Simulation summary

Cu3NdBa2O6 (P4/mmm) / DFT-r2SCAN / volume of the conventional unit cell (Z = 1) 180.5 Å³
WYb2CaO6 (P2_1/c) / DFT-PBE / volume of the conventional unit cell (20 atoms) 261.8 Å³ / volume per atom 13.09 Å³
Ag9Li3Te2 (P-3) / DFT-r2SCAN / volume of the conventional unit cell 584.1 Å³ / number of formula units Z 2
GaB3As4 (P3m1) / MACE-MPA-0 (machine-learned potential) / volume of the conventional unit cell (Z = 1) 126.9 Å³
B1 CsF / DFT-PBEsol / volume of the conventional unit cell 211.4 Å³ / number of atoms in the cell 8
TiRhPtZn (I-4m2) / MACE-MPA-0 (machine-learned potential) / volume of the conventional unit cell 117.5 Å³ / number of formula units Z 2
ordered CoAs0.5P0.5 (Pmc2_1) / DFT-r2SCAN / volume of the conventional unit cell (8 atoms) 98.32 Å³
NiPd2IrGe2 (P-4m2) / PET-OMat-S (machine-learned potential) / volume of the conventional unit cell 89.53 Å³ / number of formula units Z 1 / volume per atom 14.92 Å³
Zr2SrBaO6 (Fm-3m) / DFT-PBEsol / volume of the conventional unit cell 574.3 Å³ / number of formula units Z 4 / volume per atom 14.36 Å³
Ir2GaO6 (P321) / DFT-r2SCAN / volume of the conventional unit cell (27 atoms) 275.4 Å³
half-Heusler LiMgSb (F-43m) / DFT-r2SCAN / volume of the conventional unit cell (12 atoms) 289.2 Å³
Cu (I4/mmm) / EAM (force field) / volume of the conventional unit cell 23.64 Å³ / number of atoms in the cell 2
Al4Zn2Ba (Cmmm) / DFT-r2SCAN / volume of the conventional unit cell (14 atoms) 285.9 Å³
ZnHg2CdTe3S (Cm) / DFT-PBEsol / volume of the conventional unit cell 483.8 Å³ / number of formula units Z 2
Al6Fe5 (Immm) / DFT-r2SCAN / volume of the conventional unit cell (Z = 2) 291.9 Å³ / volume per atom 13.27 Å³
SnGe7Si4 (P3m1) / DFT-r2SCAN / volume of the conventional unit cell 273.2 Å³ / number of formula units Z 1
GaSb / DFT-PBEsol / volume of the conventional unit cell (8 atoms) 228.3 Å³
CrB-type TiB / DFT-PBEsol / volume of the conventional unit cell (8 atoms) 83.07 Å³
Ag5ScSr (I-4m2) / PET-OMat-S (machine-learned potential) / volume of the conventional unit cell (Z = 2) 306.4 Å³
Sr4SbPBr2 (P2_1/m) / DFT-HSE06 / volume of the conventional unit cell (16 atoms) 560.4 Å³
rhombohedral LaAlO3 (R-3c) / PET-OMat-S (machine-learned potential) / volume of the conventional unit cell (hexagonal axes) 334.2 Å³ / number of formula units Z 6
3R-WS2 (R3m) / MACE-MPA-0+D3(BJ) (machine-learned potential) / volume of the conventional unit cell (hexagonal axes, 9 atoms) 159.1 Å³
Cu3Ir2 (R-3m) / DFT-PBEsol / volume of the conventional unit cell (hexagonal axes, 15 atoms) 190.7 Å³
Te4I4Br4 (I-4) / r²SCAN+D4 / volume of the conventional unit cell 1011 Å³ / number of formula units Z 2
AgK5S3 (P-62m) / PET-MAD-S 1.6 (machine-learned potential) / volume of the conventional unit cell 294.2 Å³ / number of atoms in the cell 9
Pd2AuIn4 (R-3m) / DFT-r2SCAN / volume of the conventional unit cell (hexagonal axes) 453.4 Å³ / number of formula units Z 3 / volume per atom 21.59 Å³
CsAgBr2 (P-4m2) / r²SCAN+rVV10 / volume of the conventional unit cell 272.0 Å³ / number of formula units Z 2 / volume per atom 34.00 Å³
C12H7FeNO3S3 (P2_1) / r²SCAN+rVV10 / volume of the conventional unit cell (Z = 2) 677.7 Å³ / volume per atom 12.55 Å³
Ti3GeO8 (P2/m) / HSEsol / volume of the conventional unit cell (Z = 1) 118.2 Å³
Rb2LiBiF6 (Fm-3m) / rVV10 / volume of the conventional unit cell 657.5 Å³ / number of atoms in the cell 40
VOCl (Pmmn) / DFT-r2SCAN / volume of the conventional unit cell (6 atoms) 103.3 Å³
Mg2MoWSe8 (P2) / DFT-PBEsol / volume of the conventional unit cell (12 atoms) 275.4 Å³